Simulation summary

## Hg2SCN (space group C2/m)
optB88-vdW results
cell volume V (20 atoms): 460.0 Å³
volume per atom: 23.00 Å³

## Fe$_{2}$Sb$_{3}$Se (space group Pm)
DFT (r2SCAN) results
cell volume V: 120.7 Å³
number of atoms in the cell: 6

## CuPt-ordered Al$_{0.5}$Ga$_{0.5}$As
PET-OMat-S (machine-learned potential) results
cell volume V (hexagonal axes, 12 atoms): 284.1 Å³

## Cs4SBr2 (space group I41/amd)
r2SCAN+rVV10 results
cell volume V (28 atoms): 1282 Å³

## Cs2TlMnBr3Cl3 (space group I4/mmm)
hybrid DFT (HSE06) results
cell volume V (40 atoms): 1367 Å³

## Cu$_{2}$GaAlOSe$_{3}$ (space group P1)
r2SCAN+D3(BJ)-ATM results
cell volume V: 146.8 Å³
number of atoms in the cell: 8

## YAlAs2 (space group P3m1)
vdW-DF2 results
cell volume V: 122.4 Å³
number of formula units Z: 1

## CsKIBr (space group Pmmn)
DFT (PBE) results
cell volume V (8 atoms): 472.1 Å³

## Ni$_{2}$Ag$_{3}$ (space group R$\bar{3}$m)
EAM (force field) results
cell volume V (hexagonal axes, Z = 3): 226.4 Å³
volume per atom: 15.09 Å³

## cesium germanium iodide (space group P4/mbm)
DFT (PBE) results
cell volume V: 433.0 Å³
number of formula units Z: 2
volume per atom: 43.30 Å³

## wurtzite-stannite CZTSe
DFT (r2SCAN) results
cell volume V: 370.0 Å³
number of atoms in the cell: 16

## Sc$_{3}$Ir$_{2}$Ag$_{3}$ (space group P$\bar{6}$2m)
SevenNet-l3i5 (machine-learned potential) results
cell volume V (Z = 1): 151.5 Å³

## Na$_{2}$LiFeH$_{6}$ (space group P$\bar{3}$m1)
MACE-MPA-0 (machine-learned potential) results
cell volume V: 109.1 Å³
number of formula units Z: 1

## ErGa6 (space group P4/nbm)
DFT (r2SCAN) results
cell volume V (14 atoms): 259.8 Å³
volume per atom: 18.56 Å³

## bcc tantalum
revPBE results
cell volume V: 37.08 Å³
number of atoms in the cell: 2

## TiBiRu$_{2}$O$_{6}$ (space group R3)
MACE-MPA-0 (machine-learned potential) results
cell volume V (hexagonal axes): 355.3 Å³
number of atoms in the cell: 30
volume per atom: 11.84 Å³